Computed values

At the r²SCAN level, Sr2Al7Sn (P-4m2) shows an interband contribution to ε2 at 3 eV of 19 and an interband contribution to ε2 at 5 eV of 3.9.

At the r²SCAN level, NiRhIr (Imm2) shows an interband contribution to ε2 at 3 eV of 15 and an interband contribution to ε2 at 5 eV of 4.8.

At the r²SCAN level, Zr2Rh (I4/mcm) shows an interband contribution to ε2 at 3 eV of 15 and an interband contribution to ε2 at 5 eV of 9.3.

At the r²SCAN level, PdPt5Sn2 (Pbam) shows an interband contribution to ε2 at 0.5 eV of 13, an interband contribution to ε2 at 0.75 eV of 15, an interband contribution to ε2 at 1 eV of 20, an interband contribution to ε2 at 1.25 eV of 31, an interband contribution to ε2 at 1.5 eV of 34 and an interband contribution to ε2 at 2 eV of 44.